First-principles data

Formula, Symmetry, System, Theory, Median free path (heat carriers) [nm], Median speed (heat carriers) [km/s], Median lifetime (heat carriers) [ps]
kotoite-type Cd3B2O6, -, absolute temperature 300 K, DFT (r2SCAN), 40, 2.4, 12
Sr6ScGa(BO3)6, R-3, at 300 K, DFT (r2SCAN), 27, 3.3, 8.1
Mg3PtO2(BO3)2, C2/m, at 300 K, DFT (r2SCAN), 58, 3.7, 16
GaSnO(BO3), Pnma, at 300 K, DFT (r2SCAN), 56, 3.0, 19
orthorhombic strontium lanthanum tantalum nitride (Sr2LaTaN4), No. 31, absolute temperature 600 K, DFT (r2SCAN), 21, 2.4, 8.1
beta-ErLiO2, -, absolute temperature 300 K, DFT (r2SCAN), 40, 2.7, 13
Cs2Pd3Se4, Fmmm, at 300 K, r2SCAN+rVV10, 15, 1.4, 10
rhombohedral indium chromium vanadium oxide (InCr2VO6), No. 146, absolute temperature 300 K, r2SCAN+U, 100, 3.8, 20
orthorhombic calcium zirconium sulfide (CaZrS3), No. 62, absolute temperature 600 K, DFT (r2SCAN), 6.5, 2.7, 2.3
monoclinic indium selenide (InSe), No. 12, absolute temperature 300 K, r2SCAN+rVV10, 35, 1.7, 21
beta-CrPO4, -, absolute temperature 600 K, r2SCAN+U, 30, 4.4, 6.2
hexagonal ordered W0.75Mo0.25Se2, No. 187, absolute temperature 300 K, r2SCAN+rVV10, 150, 2.6, 48